DFT results

| Crystal | Method | Ideal work of separation [J m⁻²] | d$_{min}$ (film–substrate) [Å] | Interfacial dipole shift [eV] |
|---|---|---|---|---|
| SrO(100) (Fm$\bar{3}$m)/CdCN$_2$(01$\bar{1}$2) (R$\bar{3}$m) interface, coincidence cell 2 | r²SCAN+rVV10 | 0.861 | 2.30 | -1.43 |